formula & space group & theory & result & expt. \\
\hline
LaAuSn & P63mc & r2SCAN+rVV10 & B_0 79 GPa & - \\
PbCl2-type thorium dioxide & - & LDA & calculated smallest valence-to-conduction band gap at the same k-point 3.288 eV & ThO2 (Fm-3m): band gap = 5.75 eV \\
Hf2TlS & P-6m2, No. 187 & PBEsol with the coupling to phonons & electronic heat capacity coefficient γ_el 6.27 mJ/(mol K²) & - \\
CoCr4O10 & P42/mnm, No. 136 & r2SCAN+U & magnetic moment per atom 0.47 μ_B/atom & - \\